Computed values

When Mn3FePdNi5 (space group Pmm2) is calculated with SevenNet-l3i5 (machine-learned potential) (remark: doubtful: it relaxed to a cell whose proportions differ from the given one's by over 8%), the volume of the conventional unit cell (10 atoms) is 118.2 Å³ and the volume per atom is 11.82 Å³.
When rhombohedral NiCoSi₄ (space group R3̄m) is calculated with vdW-DF-cx, the volume of the conventional unit cell (hexagonal axes) is 233.4 Å³ and the number of formula units Z is 3.
When tetragonal Mg₄Sb₂N (space group I4/mmm) is calculated with DFT (r2SCAN), the volume of the conventional unit cell is 270.1 Å³, the number of formula units Z is 2 and the volume per atom is 19.29 Å³.
When NaGeI3 (space group R3m) is calculated with DFT (PBEsol), the volume of the conventional unit cell (hexagonal axes, Z = 3) is 607.3 Å³.
We ran vdW-DF2 on Ni2TiAl (space group Fm-3m) and found that its volume of the conventional unit cell (16 atoms) is 215.7 Å³.
We ran revPBE+D3(BJ) on orthorhombic GaAlH₆ (space group Imma) and found that its volume of the conventional unit cell is 380.2 Å³ and its number of formula units Z is 4.
When orthorhombic AgLiF₂ (space group Pmma) is calculated with DFT (r2SCAN), the volume of the conventional unit cell (8 atoms) is 104.8 Å³.
We ran r2SCAN+rVV10 on orthorhombic InBa₃O₃N (space group Pmn2₁) and found that its volume of the conventional unit cell (16 atoms) is 317.4 Å³.